Calculated properties

Q: What does r2SCAN meta-GGA give for LiInSn<sub>2</sub>Br<sub>6</sub> [R3, no. 146]?
A: The r2SCAN gap without SOC is 2.04 eV.